{"compound": "intermetallic MgPdCuAu", "space_group": "F-43m, #216", "method": "DFT-r2SCAN", "energy above hull [meV/atom]": 44, "cohesive energy [eV/atom]": 3.68, "states at Fermi level [per eV per atom]": 0.33, "unenhanced Sommerfeld coefficient [mJ/(mol K²)]": 3.08, "density [g/cm³]": 10.84, "formation energy with spin-orbit coupling [eV/atom]": -0.408}